Calculated properties

crystal & space group & functional & result \\
\hline
La3Pt8In & R3m & r2SCAN & free-carrier plasma frequency 2.93 eV; √⟨v_F²⟩ 3.32 ×10⁵ m/s; resistivity–mean free path product (ρλ) 20.6 ×10⁻¹⁶ Ω m²; lowest plasma frequency ω$_{p}$ 2.78 eV; largest principal value of ω$_{p}$ 3.00 eV; resistivity scaling figure of merit ρλ for the best axis 19.4 ×10⁻¹⁶ Ω m² \\
La$_{5}$NS$_{4}$ & R$\bar{3}$m & r2SCAN & free-carrier plasma frequency 4.42 eV; √⟨v_F²⟩ 6.33 ×10⁵ m/s; resistivity–mean free path product (ρλ) 17.3 ×10⁻¹⁶ Ω m²; lowest plasma frequency ω$_{p}$ 4.26 eV; largest principal value of ω$_{p}$ 4.71 eV; resistivity scaling figure of merit ρλ for the best axis 15.5 ×10⁻¹⁶ Ω m² \\
Ti$_{6}$NbPt$_{5}$ & P2/m & r2SCAN & free-carrier plasma frequency 2.97 eV; √⟨v_F²⟩ 2.94 ×10⁵ m/s; resistivity–mean free path product (ρλ) 17.8 ×10⁻¹⁶ Ω m²; lowest plasma frequency ω$_{p}$ 2.04 eV; largest principal value of ω$_{p}$ 3.50 eV; resistivity scaling figure of merit ρλ for the best axis 14.3 ×10⁻¹⁶ Ω m² \\
Zr$_{4}$SnSi & P4/mcc & r2SCAN & free-carrier plasma frequency 2.93 eV; √⟨v_F²⟩ 3.88 ×10⁵ m/s; resistivity–mean free path product (ρλ) 24.3 ×10⁻¹⁶ Ω m²; lowest plasma frequency ω$_{p}$ 2.40 eV; largest principal value of ω$_{p}$ 3.77 eV; resistivity scaling figure of merit ρλ for the best axis 15.9 ×10⁻¹⁶ Ω m² \\
La3Pd2Sb4 & C2/m & r2SCAN+rVV10 & free-carrier plasma frequency 2.58 eV; √⟨v_F²⟩ 4.57 ×10⁵ m/s; resistivity–mean free path product (ρλ) 35.6 ×10⁻¹⁶ Ω m²; lowest plasma frequency ω$_{p}$ 2.22 eV; largest principal value of ω$_{p}$ 2.99 eV; resistivity scaling figure of merit ρλ for the best axis 26.9 ×10⁻¹⁶ Ω m² \\
MnPt$_{2}$Zn & I4/mmm & r2SCAN & free-carrier plasma frequency 3.85 eV; √⟨v_F²⟩ 6.41 ×10⁵ m/s; resistivity–mean free path product (ρλ) 22.9 ×10⁻¹⁶ Ω m²; lowest plasma frequency ω$_{p}$ 3.41 eV; largest principal value of ω$_{p}$ 4.61 eV; resistivity scaling figure of merit ρλ for the best axis 16.9 ×10⁻¹⁶ Ω m² \\
YRhAl & Pnma & r2SCAN & free-carrier plasma frequency 2.85 eV; √⟨v_F²⟩ 3.60 ×10⁵ m/s; resistivity–mean free path product (ρλ) 23.2 ×10⁻¹⁶ Ω m²; lowest plasma frequency ω$_{p}$ 1.89 eV; largest principal value of ω$_{p}$ 3.69 eV; resistivity scaling figure of merit ρλ for the best axis 13.7 ×10⁻¹⁶ Ω m² \\
ScGaGe & Cmmm & r2SCAN & free-carrier plasma frequency 5.48 eV; √⟨v_F²⟩ 6.96 ×10⁵ m/s; resistivity–mean free path product (ρλ) 12.1 ×10⁻¹⁶ Ω m²; lowest plasma frequency ω$_{p}$ 5.11 eV; largest principal value of ω$_{p}$ 5.73 eV; resistivity scaling figure of merit ρλ for the best axis 10.5 ×10⁻¹⁶ Ω m² \\
FeCoPd$_{4}$ & P4/mmm & r2SCAN & free-carrier plasma frequency 6.48 eV; √⟨v_F²⟩ 6.09 ×10⁵ m/s; resistivity–mean free path product (ρλ) 8.52 ×10⁻¹⁶ Ω m²; lowest plasma frequency ω$_{p}$ 5.63 eV; largest principal value of ω$_{p}$ 6.86 eV; resistivity scaling figure of merit ρλ for the best axis 6.96 ×10⁻¹⁶ Ω m² \\
Li4Cd & C2/m & r2SCAN & free-carrier plasma frequency 6.33 eV; √⟨v_F²⟩ 8.59 ×10⁵ m/s; resistivity–mean free path product (ρλ) 10.9 ×10⁻¹⁶ Ω m²; lowest plasma frequency ω$_{p}$ 6.26 eV; largest principal value of ω$_{p}$ 6.46 eV; resistivity scaling figure of merit ρλ for the best axis 10.4 ×10⁻¹⁶ Ω m² \\
NbCoZn$_{2}$ & F$\bar{4}$3m & r2SCAN & free-carrier plasma frequency 0.69 eV; √⟨v_F²⟩ 1.79 ×10⁵ m/s; resistivity–mean free path product (ρλ) 205 ×10⁻¹⁶ Ω m² \\
Cr2GeS4 & Fd-3m & r2SCAN & free-carrier plasma frequency 1.88 eV; √⟨v_F²⟩ 2.68 ×10⁵ m/s; resistivity–mean free path product (ρλ) 38.4 ×10⁻¹⁶ Ω m²; transport spin polarization P$_{t}$ 100 % \\
La2YScBi4 intermetallic & P2/m & r2SCAN+rVV10 & free-carrier plasma frequency 1.62 eV; √⟨v_F²⟩ 5.24 ×10⁵ m/s; resistivity–mean free path product (ρλ) 102 ×10⁻¹⁶ Ω m²; lowest plasma frequency ω$_{p}$ 1.55 eV; largest principal value of ω$_{p}$ 1.75 eV; resistivity scaling figure of merit ρλ for the best axis 89.2 ×10⁻¹⁶ Ω m² \\
Ba6NiRh & R-3 & r2SCAN & free-carrier plasma frequency 1.74 eV; √⟨v_F²⟩ 3.23 ×10⁵ m/s; resistivity–mean free path product (ρλ) 56.8 ×10⁻¹⁶ Ω m²; lowest plasma frequency ω$_{p}$ 1.63 eV; largest principal value of ω$_{p}$ 1.94 eV; resistivity scaling figure of merit ρλ for the best axis 49.6 ×10⁻¹⁶ Ω m² \\
LiN & Immm & r2SCAN & free-carrier plasma frequency 3.83 eV; √⟨v_F²⟩ 5.32 ×10⁵ m/s; resistivity–mean free path product (ρλ) 18.8 ×10⁻¹⁶ Ω m²; lowest plasma frequency ω$_{p}$ 2.16 eV; largest principal value of ω$_{p}$ 5.84 eV; resistivity scaling figure of merit ρλ for the best axis 8.78 ×10⁻¹⁶ Ω m² \\
Lu$_{5}$Ge$_{3}$O & I4/mcm & r2SCAN & free-carrier plasma frequency 1.91 eV; √⟨v_F²⟩ 2.64 ×10⁵ m/s; resistivity–mean free path product (ρλ) 42.1 ×10⁻¹⁶ Ω m²; lowest plasma frequency ω$_{p}$ 1.32 eV; largest principal value of ω$_{p}$ 2.14 eV; resistivity scaling figure of merit ρλ for the best axis 36.0 ×10⁻¹⁶ Ω m² \\
NiCu4Ga & C2/m & r2SCAN & free-carrier plasma frequency 6.23 eV; √⟨v_F²⟩ 6.78 ×10⁵ m/s; resistivity–mean free path product (ρλ) 9.31 ×10⁻¹⁶ Ω m²; lowest plasma frequency ω$_{p}$ 5.78 eV; largest principal value of ω$_{p}$ 6.92 eV; resistivity scaling figure of merit ρλ for the best axis 8.15 ×10⁻¹⁶ Ω m² \\
Mg$_{2}$Ag$_{6}$Zn$_{3}$ & C2/m & r2SCAN & free-carrier plasma frequency 7.14 eV; √⟨v_F²⟩ 11.0 ×10⁵ m/s; resistivity–mean free path product (ρλ) 11.0 ×10⁻¹⁶ Ω m²; lowest plasma frequency ω$_{p}$ 6.65 eV; largest principal value of ω$_{p}$ 7.44 eV; resistivity scaling figure of merit ρλ for the best axis 10.2 ×10⁻¹⁶ Ω m² \\
Ca$_{3}$Ni$_{3}$Ga$_{8}$ & Immm & r2SCAN & free-carrier plasma frequency 3.66 eV; √⟨v_F²⟩ 5.05 ×10⁵ m/s; resistivity–mean free path product (ρλ) 19.8 ×10⁻¹⁶ Ω m²; lowest plasma frequency ω$_{p}$ 3.05 eV; largest principal value of ω$_{p}$ 4.51 eV; resistivity scaling figure of merit ρλ for the best axis 12.6 ×10⁻¹⁶ Ω m² \\
La$_{4}$Ni$_{2}$Rh & Fdd2 & r2SCAN & free-carrier plasma frequency 2.08 eV; √⟨v_F²⟩ 2.11 ×10⁵ m/s; resistivity–mean free path product (ρλ) 27.0 ×10⁻¹⁶ Ω m²; lowest plasma frequency ω$_{p}$ 1.95 eV; largest principal value of ω$_{p}$ 2.27 eV; resistivity scaling figure of merit ρλ for the best axis 22.8 ×10⁻¹⁶ Ω m² \\
Zr$_{2}$WPt & P4/mmm & r2SCAN & free-carrier plasma frequency 4.69 eV; √⟨v_F²⟩ 5.08 ×10⁵ m/s; resistivity–mean free path product (ρλ) 12.6 ×10⁻¹⁶ Ω m²; lowest plasma frequency ω$_{p}$ 3.87 eV; largest principal value of ω$_{p}$ 5.05 eV; resistivity scaling figure of merit ρλ for the best axis 10.6 ×10⁻¹⁶ Ω m² \\
FeRh2Ir & Cmmm & r2SCAN & free-carrier plasma frequency 6.07 eV; √⟨v_F²⟩ 4.66 ×10⁵ m/s; resistivity–mean free path product (ρλ) 7.03 ×10⁻¹⁶ Ω m²; lowest plasma frequency ω$_{p}$ 5.25 eV; largest principal value of ω$_{p}$ 7.38 eV; resistivity scaling figure of merit ρλ for the best axis 5.19 ×10⁻¹⁶ Ω m² \\
Y$_{3}$Rh$_{8}$Bi & R3m & r2SCAN & free-carrier plasma frequency 3.13 eV; √⟨v_F²⟩ 3.76 ×10⁵ m/s; resistivity–mean free path product (ρλ) 19.5 ×10⁻¹⁶ Ω m²; lowest plasma frequency ω$_{p}$ 3.08 eV; largest principal value of ω$_{p}$ 3.15 eV; resistivity scaling figure of merit ρλ for the best axis 18.9 ×10⁻¹⁶ Ω m² \\
SrCu$_{2}$Ga$_{3}$ & P6/mmm & r2SCAN & free-carrier plasma frequency 6.10 eV; √⟨v_F²⟩ 9.71 ×10⁵ m/s; resistivity–mean free path product (ρλ) 13.2 ×10⁻¹⁶ Ω m²; lowest plasma frequency ω$_{p}$ 6.08 eV; largest principal value of ω$_{p}$ 6.11 eV; resistivity scaling figure of merit ρλ for the best axis 13.2 ×10⁻¹⁶ Ω m² \\